{"formula": "Sn5Te6", "sg": "R-3m", "xc": "PBEsol+SOC", "Fermi-surface rms of the electron group velocity [×10⁶ m/s]": 0.49, "ω_log [meV]": 7.4, "root-mean-square phonon energy ħω_2 weighted by electron–phonon coupling [meV]": 9.5, "electron-phonon coupling constant λ times mean square phonon energy [meV²]": 45, "phonon energy at 50% of the integrated e-ph coupling strength λ [meV]": 8.0, "maximum phonon energy [meV]": 19}